DFT results

GeSi2 (Pmna) was studied in HSE06, where its unit cell volume equals 250.9 Å³ and its number of formula units Z equals 4.
CdHgMgSe4Zn (Pm) was studied in optB88-vdW, where its unit cell volume equals 221.1 Å³ and its number of atoms in the cell equals 8.
Within LDA, AgKPb3 (I4mm) is found to have a unit cell volume (10 atoms) of 298.2 Å³.
Within r2SCAN, AlAuPd2 (P4/mmm) is found to have a unit cell volume of 60.48 Å³ and a number of atoms in the cell of 4.
Al2CuPt (Fm-3m) was studied in PBEsol, where its unit cell volume (Z = 4) equals 218.1 Å³ and its volume per atom equals 13.63 Å³.
Within r2SCAN, La2PdGa2 (C2/m) is found to have a unit cell volume of 501.6 Å³, a number of formula units Z of 4 and a volume per atom of 25.08 Å³.
CGe4Sn (I-4m2) was studied in PBEsol, where its unit cell volume (Z = 2) equals 246.1 Å³ and its volume per atom equals 20.50 Å³.
TlYS2 (P63/mmc) was studied in r2SCAN, where its unit cell volume (Z = 2) equals 212.1 Å³ and its volume per atom equals 26.51 Å³.
Within PBEsol, VNi2Ga (Fm-3m) is found to have a unit cell volume of 188.9 Å³ and a number of atoms in the cell of 16.
Within PBEsol, AlLu2O6Sc (I4/m) is found to have a unit cell volume of 217.3 Å³ and a number of atoms in the cell of 20.
Within SG4, Sr2ZnCd3Ga2Si2 (C2) is found to have a unit cell volume of 427.3 Å³ and a number of formula units Z of 2.
Within HSE06, AgAu4In6La2Y4Zn (Imm2) is found to have a unit cell volume of 856.5 Å³ and a number of formula units Z of 2.
Within PBEsol, YScNi2Zn (Imm2) is found to have a unit cell volume of 165.5 Å³ and a number of atoms in the cell of 10.
BiO8SbSc2 (Cmmm) was studied in PBEsol, where its unit cell volume (24 atoms) equals 296.3 Å³.
Within r2SCAN, Ga4N4Ni3SV12 (R3) is found to have a unit cell volume (hexagonal axes) of 807.1 Å³, a number of formula units Z of 3 and a volume per atom of 11.21 Å³.
Within HSE06, Cu3GeMg3 (R-3m) is found to have a unit cell volume (hexagonal axes, Z = 3) of 355.7 Å³.
LiPtInGa (F-43m) was studied in TPSS, where its unit cell volume equals 259.1 Å³, its number of formula units Z equals 4 and its volume per atom equals 16.20 Å³.
Within PET-OMAD-S (machine-learned potential), Hg2Mg4S5Te (P1) is found to have a unit cell volume of 298.2 Å³, a number of formula units Z of 1 and a volume per atom of 24.85 Å³.
Within r2SCAN, AsGa7N2P4 (R3m) is found to have a unit cell volume (hexagonal axes) of 754.8 Å³ and a number of atoms in the cell of 42.
Cd4S2SeTe (Pm) was studied in LDA, where its unit cell volume equals 217.7 Å³ and its number of atoms in the cell equals 8.
fluorite CdF2 (Fm-3m) was studied in HSE06, where its unit cell volume equals 159.0 Å³, its number of atoms in the cell equals 12 and its volume per atom equals 13.25 Å³.
SnMo2Te6 (P-3m1) was studied in rev-vdW-DF2, where its unit cell volume (9 atoms) equals 243.6 Å³.
Within r2SCAN, GeHoPd (Imm2) is found to have a unit cell volume of 686.9 Å³ and a number of atoms in the cell of 36.
Within r2SCAN, Cd2Hg3STe4 (Cm) is found to have a unit cell volume of 665.7 Å³, a number of formula units Z of 2 and a volume per atom of 33.28 Å³.